Calculated properties

compound & space group & theory & result \\
\hline
Co$_5$CrTi$_6$ & Cmmm & r²SCAN & E above hull 20 meV/atom; cohesive energy E$_c$ 4.92 eV atom⁻¹; total density of states (TDOS) at E$_F$ 0.48 per eV per atom; unenhanced Sommerfeld coefficient γ 13.4 mJ/(mol K²); mass per unit volume 6.60 g/cm³ \\
RhTiMg & P4/nmm & r²SCAN & E above hull 0.0 meV/atom; cohesive energy E$_c$ 4.55 eV atom⁻¹; total density of states (TDOS) at E$_F$ 0.50 per eV per atom; unenhanced Sommerfeld coefficient γ 3.54 mJ/(mol K²); mass per unit volume 5.97 g/cm³ \\
Cu$_5$Pt$_2$Ni & Pbam & r²SCAN & E above hull 28 meV/atom; cohesive energy E$_c$ 4.56 eV atom⁻¹; total density of states (TDOS) at E$_F$ 0.49 per eV per atom; unenhanced Sommerfeld coefficient γ 9.20 mJ/(mol K²); mass per unit volume 12.83 g/cm³; SOC-corrected formation energy -0.111 eV atom⁻¹ \\
Ga$_2$Ni$_3$Mg & P6$_3$/mmc & r²SCAN & E above hull 6 meV/atom; cohesive energy E$_c$ 3.92 eV atom⁻¹; total density of states (TDOS) at E$_F$ 0.34 per eV per atom; unenhanced Sommerfeld coefficient γ 4.86 mJ/(mol K²); mass per unit volume 7.29 g/cm³ \\
Am$_2$O$_6$S & C2/c & r²SCAN & E above hull 0.0 meV/atom; cohesive energy E$_c$ 5.33 eV atom⁻¹; total density of states (TDOS) at E$_F$ 0.12 per eV per atom; unenhanced Sommerfeld coefficient γ 2.61 mJ/(mol K²); mass per unit volume 8.80 g/cm³; SOC-corrected formation energy -2.629 eV atom⁻¹ \\
RuMnZr$_2$ & Fm$\bar{3}$m & r²SCAN & E above hull 127 meV/atom; cohesive energy E$_c$ 5.52 eV atom⁻¹; total density of states (TDOS) at E$_F$ 0.94 per eV per atom; unenhanced Sommerfeld coefficient γ 8.92 mJ/(mol K²); mass per unit volume 7.89 g/cm³ \\
CsCuUTe4 & P21/m & r2SCAN+rVV10 & E above hull 48 meV/atom; cohesive energy E$_c$ 3.78 eV atom⁻¹; total density of states (TDOS) at E$_F$ 0.16 per eV per atom; unenhanced Sommerfeld coefficient γ 2.59 mJ/(mol K²); mass per unit volume 6.73 g/cm³; SOC-corrected formation energy -0.789 eV atom⁻¹ \\
Sn$_6$Rh$_6$Ca & Immm & r²SCAN & E above hull 4 meV/atom; cohesive energy E$_c$ 4.73 eV atom⁻¹; total density of states (TDOS) at E$_F$ 0.28 per eV per atom; unenhanced Sommerfeld coefficient γ 8.6 mJ/(mol K²); mass per unit volume 9.52 g/cm³; SOC-corrected formation energy -0.544 eV atom⁻¹ \\